At the PBEsol level, CoNi2Cu (space group #25) shows a unit-cell volume (4 atoms) of 42.46 Å³.

According to PBE+U, LaCrSi2O7 (space group #67) has a cell volume V of 515.7 Å³ and a number of atoms in the cell of 44.

At the r2SCAN level, Ta4GaTe4S4 (space group F-43m) shows a volume of the unit cell (52 atoms) of 1293 Å³.

According to PBEsol, Ba3Ca3Mg2 (space group #12) has a cell volume V of 672.2 Å³ and a number of atoms in the cell of 16.

At the B3LYP+SOC level, MgCd4Se5 (space group #160) shows a conventional cell volume (hexagonal axes) of 889.4 Å³ and a number of formula units Z of 3.

At the r2SCAN level, LiCl·H2O (space group #51) shows a cell volume of 111.7 Å³ and a number of formula units Z of 2.

According to PET-OMAD-S+D3(BJ) (machine-learned potential), K2ScSbTe4 (space group #10) has a conventional cell volume (8 atoms) of 249.7 Å³ and a volume per atom of 31.21 Å³.

At the r2SCAN level, Y2ScCu6 (space group P6/mmm) shows a unit cell volume of 155.8 Å³ and a number of atoms in the cell of 9.

At the PET-OMAD-S (machine-learned potential) level, LiInC (space group #194) shows a unit-cell volume of 92.23 Å³ and a number of atoms in the cell of 6.

At the PBEsol level, C15 Laves phase BaPt2 shows a unit-cell volume (Z = 8) of 491.5 Å³.

At the PBEsol level, GeSc2SeTeS2 (space group #44) shows a cell volume V of 317.0 Å³ and a number of atoms in the cell of 14.

At the PET-OMAD-S (machine-learned potential) level, KCu3Se2 (space group #164) shows a volume of the conventional unit cell (Z = 1) of 148.8 Å³ and a volume per atom of 24.80 Å³.

According to r²SCAN+SOC, Sc2RhCu (space group Fm-3m) has a unit cell volume (Z = 4) of 268.4 Å³ and a volume per atom of 16.77 Å³.

At the r²SCAN+rVV10 level, La2Ni2I (space group #194) shows a cell volume (10 atoms) of 256.7 Å³.

According to r2SCAN, RbBiO3 (space group #221) has a unit-cell volume of 77.70 Å³, a number of formula units Z of 1 and a volume per atom of 15.54 Å³.

According to PBEsol, CsVSe2 (space group #15) has a volume of the conventional unit cell (16 atoms) of 507.9 Å³.

At the rev-vdW-DF2 level, AlAsSiS (space group #156) shows a unit cell volume of 91.10 Å³ and a number of formula units Z of 1.

At the PBEsol level, Ta4V6PbSi (space group #164) shows a conventional cell volume (Z = 1) of 182.1 Å³.

According to r²SCAN-L, RhPS (space group #198) has a cell volume V of 184.1 Å³, a number of formula units Z of 4 and a volume per atom of 15.34 Å³.

At the LDA level, BiInSe3 (space group #11) shows a unit cell volume of 271.5 Å³ and a number of atoms in the cell of 10.

At the r2SCAN level, In2AsP (space group #115) shows a unit-cell volume (4 atoms) of 108.3 Å³.

According to mBEEF, LaTi2Rh2 (space group #69) has a cell volume (Z = 4) of 393.0 Å³ and a volume per atom of 19.65 Å³.

According to PET-OMAD-S (machine-learned potential), Sc3AlPb (space group #221) has a unit cell volume of 129.4 Å³, a number of atoms in the cell of 5 and a volume per atom of 25.88 Å³.

According to r2SCAN, CaInF3 (space group #167) has a unit cell volume (hexagonal axes) of 518.4 Å³ and a number of formula units Z of 6.